DFT results

monoclinic Pb₃STe₂ (C2/m) | DFT-HSE06 | cell volume (12 atoms) 380.3 Å³